Calculated properties

Sn3CaBr8 (space group No. 166)
functional: r²SCAN+rVV10
mean Bader charge on calcium atoms: 1.56 e
mean Bader charge on tin atoms: 1.19 e
mean Bader charge on bromine atoms: -0.64 e

Ag6GdO8Cl (space group No. 225)
functional: DFT-r2SCAN
400–700 nm absorption cross section per volume of a sphere in water in the small-particle limit: 18 μm²/μm³
700–1350 nm absorption cross section per volume of a sphere in water in the small-particle limit: 12 μm²/μm³

Tl2MnBr3F (space group Immm)
functional: r²SCAN+U+rVV10
distance to the convex hull: 28 meV/atom
density ρ: 6.32 g/cm3
energy of formation including the spin-orbit interaction: -1.375 eV/atom

GaTa3C (space group No. 63)
functional: DFT-r2SCAN
compression modulus: 234 GPa

Ir2RuHf3 (space group No. 65)
functional: DFT-r2SCAN
total magnetic moment per atom: 0.08 Bohr magnetons per atom

CuKS (space group No. 62)
functional: r²SCAN+rVV10
K-projected mean phonon frequency: 112 cm-1
Cu-projected mean phonon frequency: 138 cm-1
S-projected mean phonon frequency: 240 cm-1

CdHgS2 (11-20) (space group No. 160), outermost layer CdHgS2, subsurface CdHgS2, from the bulk band edges
functional: r²SCAN+rVV10
conduction band minimum below the vacuum level: 5.44 eV

LiNbO3-type SnMgO3
functional: DFT-r2SCAN
total magnetic moment per atom: 0.00 Bohr magnetons per atom